First-principles data

formula, space group, system, method, result
Bi2NiPtO8, "P2/m, monoclinic", -, r²SCAN+U, nearest neighbours (Ni–O) 1.99 Å; nearest neighbours (Pt–O) 1.99 Å; nearest neighbours (Bi–O) 2.09 Å
BaHfH6, "P2/c, monoclinic", -, DFT-r2SCAN, mean Bader charge (Ba) 1.44 e; mean Bader charge (Hf) 2.14 e; mean Bader charge (H) -0.60 e
NbNi4Pd, F-43m, -, DFT-r2SCAN, field gradient Vzz (Nb) 0.00 ×10²¹ V/m²; field gradient Vzz (Ni) -0.90 ×10²¹ V/m²; field gradient's asymmetry (Ni) 0.00; quadrupole coupling size (Ni) 3.52 MHz; highest NQR line (Ni) 1.76 MHz; field gradient Vzz (Pd) 0.00 ×10²¹ V/m²
Sr3GeO5, "P4/ncc, tetragonal", at 300 K, DFT-r2SCAN, frequency below which heat is carried (50%) 53 cm-1; frequency below which heat is carried (90%) 155 cm-1
Zr3Pd4Ga4, "Immm, orthorhombic", -, DFT-r2SCAN, volume 17 Å³ per atom
La2SeF4, "R-3m, rhombohedral", -, DFT-r2SCAN, bulk over shear modulus 2.23; longitudinal sound speed 5.10 km/s; transverse sound speed 2.70 km/s; mean sound speed 3.02 km/s; Debye temperature 350 K; minimum lattice thermal conductivity 0.89 W/(m K)
NbVS4, "Pmma, orthorhombic", -, DFT-HSE06, computed least direct gap 0.89 eV
Na4GaAl2Ge3O12Br, Cc, -, DFT-r2SCAN, density 3.09 g/cm³; energy above competing phases -4 meV/atom; cohesive energy 4.93 eV/atom
rhombohedral perovskite LaGaO3, -, Ga on the La site, r²SCAN with HSE06 band edges, emission width at 300 K (hole capture at charge -2) 0.71 eV
La2Cu2O2SeS, P4mm, -, r²SCAN with spin–orbit coupling, undoped Seebeck coefficient with scattering by density of states (900 K) -860 μV/K
Ti5Si2Bi, "I4/mcm, tetragonal", -, DFT-r2SCAN, absorption of a small sphere in water (400 to 700 nm) 15 μm²/μm³; absorption of a small sphere in water (700 to 1350 nm) 6.2 μm²/μm³
Ag2Zn9Ga, "P4/mmm, tetragonal", -, DFT-r2SCAN, field gradient Vzz (Ag) -1.24 ×10²¹ V/m²; field gradient's asymmetry (Ag) 0.00; field gradient Vzz (Ga) 1.45 ×10²¹ V/m²; field gradient's asymmetry (Ga) 0.00; quadrupole coupling size (Ga) 5.99 MHz; highest NQR line (Ga) 3.00 MHz
CaVO3, "P-1, triclinic", -, r²SCAN+U shifted to the HSE06 gap, refractive index at long wavelengths 2.08; electronic permittivity 4.34; refractive index at 589 nm 2.16; birefringence at long wavelengths 0.257; birefringence at 589 nm 0.301; Abbe number 17
In2SiO5, "Pnnm, orthorhombic", -, DFT-HSE06, volume 14 Å³ per atom
AlCrF6, "P-31c, trigonal", -, DFT-HSE06, sizes of the largest moments within atomic spheres (Cr) 2.44 μB
Ba3Sr3As4P2, "P-62m, hexagonal", -, r²SCAN+rVV10, hole mass (in the ab plane) 1.6 m_e; hole mass (along c) 0.54 m_e